Computed values

According to r²SCAN, BaAl<sub>2</sub>Ge<sub>2</sub>O<sub>8</sub> feldspar has a cell volume V (104 atoms) of 1585 Å³ and a volume per atom of 15.24 Å³. According to r²SCAN, Li<sub>2</sub>RuSi (space group No. 129) has a cell volume V of 104.5 Å³ and a number of formula units Z of 2. At the r²SCAN level, Lu5Sn3 (space group P63/mcm) shows a cell volume V (16 atoms) of 418.2 Å³ and a volume per atom of 26.14 Å³. According to PET-OMAD-S (machine-learned potential), TiSe<sub>2</sub> (space group No. 60) has a cell volume V (12 atoms) of 250.0 Å³. At the r2SCAN+rVV10 level, Rb2ZrAs2 (space group P-3m1) shows a cell volume V of 178.9 Å³, a number of formula units Z of 1 and a volume per atom of 35.78 Å³. At the r2SCAN+U level, MnAlF<sub>5</sub> (space group No. 71) shows a cell volume V of 170.9 Å³ and a number of atoms in the cell of 14. According to r²SCAN, Co<sub>6</sub>Ga<sub>5</sub>Ge (space group No. 65) has a cell volume V of 280.6 Å³ and a number of formula units Z of 2. According to GGA-PBEsol, VWIrNi (space group No. 47) has a cell volume V (Z = 1) of 52.53 Å³ and a volume per atom of 13.13 Å³. According to PET-OMAD-S (machine-learned potential), SrHfO<sub>3</sub> (space group No. 99) has a cell volume V (5 atoms) of 68.92 Å³. At the r²SCAN level, TlTaTe<sub>2</sub> (space group No. 187) shows a cell volume V (4 atoms) of 112.8 Å³ and a volume per atom of 28.19 Å³. At the r2SCAN+rVV10 level, ScAl<sub>2</sub>B<sub>6</sub> (space group No. 191) shows a cell volume V (9 atoms) of 80.28 Å³. According to r2SCAN+SOC, Sr4TeSI2 (space group P2/m) has a cell volume V (8 atoms) of 277.9 Å³ and a volume per atom of 34.73 Å³. According to r²SCAN, U<sub>3</sub>ZrP<sub>2</sub>N<sub>4</sub> (space group No. 164) has a cell volume V (20 atoms) of 321.4 Å³. According to r2SCAN+rVV10, AuTiS<sub>2</sub> (space group No. 166) has a cell volume V (hexagonal axes) of 222.4 Å³ and a number of formula units Z of 3. At the r²SCAN level, La<sub>2</sub>Ni<sub>4</sub>GaAl (space group No. 164) shows a cell volume V (8 atoms) of 146.8 Å³. According to GGA-PBEsol, Sc2Se (space group P-3m1) has a cell volume V of 65.68 Å³ and a number of formula units Z of 1.